{"formula": "NaLiTeF6", "sg": "P42nm", "xc": "r2SCAN meta-GGA", "effective hole mass parallel to the ab plane [m₀]": 4.3, "hole mass parallel to the c-axis [m₀]": 44}
{"formula": "triclinic PaCsCl14", "sg": "P1, No. 1", "xc": "r2SCAN+rVV10", "hole eff. mass (11° from [1−10]) [m₀]": 5.7, "hole eff. mass (18° from [110]) [m₀]": 6.8}
{"formula": "monoclinic Cr2FeBi3O12", "sg": "C2/c, No. 15", "xc": "r2SCAN+U", "hole effective mass at 10° from the c axis [m₀]": 2.0, "hole effective mass at 10° from the a* axis [m₀]": 6.2, "m*h,b [m₀]": 7.6}
{"formula": "gamma-TeO2", "sg": "P212121", "xc": "r2SCAN meta-GGA", "hole mass parallel to the c-axis [m₀]": 2.5, "m*h,b [m₀]": 3.6, "hole effective mass along a [m₀]": 6.9}
{"formula": "CeHf3O8", "sg": "P-1", "xc": "r2SCAN meta-GGA", "hole effective mass at 8° from the b axis [m₀]": 2.1, "hole effective mass at 8° from the a* axis [m₀]": 4.9, "effective mass of holes at 8° to the ab-plane normal [m₀]": 12}
{"formula": "tetragonal In4CdI6", "sg": "P4/mnc, No. 128", "xc": "r2SCAN+rVV10", "effective hole mass parallel to the ab plane [m₀]": 0.93, "hole mass parallel to the c-axis [m₀]": 0.39}
{"formula": "triclinic C22H16N2O8", "sg": "P-1, No. 2", "xc": "r2SCAN+rVV10", "hole eff. mass (3° from [011]) [m₀]": 8.7, "hole eff. mass (23° from [11−1]) [m₀]": 47}
{"formula": "tetragonal TiCaN2", "sg": "P4/nmm, No. 129", "xc": "r2SCAN meta-GGA", "effective hole mass parallel to the ab plane [m₀]": 0.43, "hole mass parallel to the c-axis [m₀]": 1.7}
{"formula": "monoclinic TeSe2", "sg": "P21, No. 4", "xc": "r2SCAN+rVV10", "hole effective mass perpendicular to the bc plane [m₀]": 0.28, "m*h,b [m₀]": 0.43, "hole mass parallel to the c-axis [m₀]": 0.43}
{"formula": "PbThI6", "sg": "P-31c", "xc": "r2SCAN+rVV10", "effective hole mass parallel to the ab plane [m₀]": 0.72, "hole mass parallel to the c-axis [m₀]": 0.58}
{"formula": "monoclinic Bi2TbNa3Se6", "sg": "C2/m, No. 12", "xc": "r2SCAN+rVV10", "hole eff. mass (4° from a) [m₀]": 0.30, "m*h,b [m₀]": 0.81, "effective mass of holes at 4° to the ab-plane normal [m₀]": 1.5}
{"formula": "monoclinic HfCuNaS3", "sg": "P21/m, No. 11", "xc": "r2SCAN meta-GGA", "m*h,b [m₀]": 0.44, "hole eff. mass (2° from [101]) [m₀]": 2.6, "hole eff. mass (7° from [10−1]) [m₀]": 50}
{"formula": "YWN3", "sg": "C2/m", "xc": "r2SCAN meta-GGA", "hole eff. mass (26° from [10−1]) [m₀]": 1.4, "m*h,b [m₀]": 1.8, "hole eff. mass (18° from [101]) [m₀]": 2.0}
{"formula": "C14H8ClCrHgNO3", "sg": "P21", "xc": "r2SCAN+rVV10", "m*h,b [m₀]": 42, "hole eff. mass (2° from a) [m₀]": 43}
{"formula": "RbCdRhBr6", "sg": "P312", "xc": "r2SCAN+rVV10", "effective hole mass parallel to the ab plane [m₀]": 7.4, "hole mass parallel to the c-axis [m₀]": 7.3}
{"formula": "triclinic Mn6O7F5", "sg": "P1, No. 1", "xc": "r2SCAN+U", "hole effective mass at 19° from the a* axis [m₀]": 8.1, "hole effective mass at 18° from the c axis [m₀]": 18}